{"formula": "Zn4B2O7", "sg": "C2, monoclinic", "xc": "r²SCAN shifted to the HSE06 gap", "direct absorption onset at α = 1 μm⁻¹ [eV]": 3.99, "calculated onset–gap separation (E_onset − E_gap) [eV]": 0.22, "direct absorption onset at α = 10 μm⁻¹ [eV]": 5.61, "optical absorption coefficient for vertical transitions at a wavelength of 589 nm [per μm]": 0.00, "limiting efficiency of a 0.5-micrometre-thick solar cell based on the direct absorption spectrum [%]": 0.0}
{"formula": "La8YMg2", "sg": "C2/m, monoclinic", "xc": "r2SCAN meta-GGA", "calculated electronic band gap [eV]": 0.00}
{"formula": "ZnBeGe2N4", "sg": "I-4", "case": "Pt on Ge's site", "xc": "r²SCAN, against HSE06's band edges", "donor ionization energy ΔED from the conduction band edge [eV]": 2.42, "acceptor ionization energy [eV]": 2.62, "deepest defect transition level, from the nearer of the VBM and CBM [eV]": 1.40}
{"formula": "Mg2Pd3Au", "sg": "Cmmm, orthorhombic", "xc": "r2SCAN meta-GGA", "second-order elastic constant C44 [GPa]": 67.1, "second-order elastic constant C55 [GPa]": 79.1, "second-order elastic constant C66 [GPa]": 57.5}